We ran DFT-r2SCAN on thallium iron sulfide (Tl2Fe3S4) (space group Ibam, no. 72) and found that its maximum ωLO(Γ) is 430 cm-1.